Computed values

compound & symmetry & case & method & remark & result & expt. \\
\hline
zinc-blende GaAs & - & diffusion of the Si$_{\mathrm{Ga}}$-V$_{\mathrm{Ga}}$ complex, q=-2 & RPA+ on r²SCAN's orbitals & r2SCAN's gap at that k-point is only 0.20 eV in one structure, and the RPA is unsure at small gaps; this method missed its lab check & E$_{m}$ (3D) 2.46 eV & - \\
α-P3N5 & C2/c & As substituting for N (site 2 of 3), 1 in 20 & r²SCAN+D3(BJ) & - & theoretical largest E$_{g}$ near the Fermi energy 3.582 eV; theoretical gap between the highest occupied and lowest unoccupied levels 3.582 eV & P3N5 (amorphous): optical gap 5.1 eV (film, approximate value) \\
orthorhombic CuTe(001)/rock-salt NaI(100) junction & - & - & r²SCAN+rVV10 & - & shortest distance across the interface 4.02 Å; dipole potential step across the interface -0.0831 eV & - \\
Rb$_{3}$Sr$_{2}$PaTe$_{6}$ & C2/m & - & r²SCAN+rVV10 & - & principal EFG component V$_{zz}$ at the Sr site 1.17 ×10²¹ V/m²; Sr quadrupolar asymmetry parameter η$_{Q}$ 0.26; magnitude of the Sr quadrupole coupling constant 8.62 MHz; highest nuclear quadrupole resonance frequency of strontium 1.43 MHz; principal EFG component V$_{zz}$ at the Pa site 0.41 ×10²¹ V/m²; Pa quadrupolar asymmetry parameter η$_{Q}$ 0.58 & - \\
SrZnOsO5 & P-1 & - & r²SCAN & - & electronic density of states N(E$_{F}$) with SO coupling 0.28 per eV per atom & - \\
ScNi$_{2}$Pd & P4/mmm & - & r²SCAN & - & Sc 3d PDOS at E$_{F}$ (states/eV/Sc atom) 0.26; Ni 3d PDOS at E$_{F}$ (states/eV/Ni atom) 1.08; Pd 4d PDOS at E$_{F}$ (states/eV/Pd atom) 0.34 & - \\
Rb3Au3As2 & R-3m & - & r²SCAN+rVV10 shifted to the HSE06 gap & - & theoretical optical absorption onset relative to E$_{g}$ 0.21 eV; threshold energy for direct absorption of 10 per micrometer 2.39 eV; direct absorption coefficient at 589 nm 4.4 per μm; maximum theoretical PV efficiency for a 0.5-micrometer-thick absorber (direct absorption only) 21.3 % & - \\
CsLiSi$_{2}$Te$_{3}$ & R3 & - & GGA-PBEsol & - & E$_{form}$ -0.28 eV per atom & - \\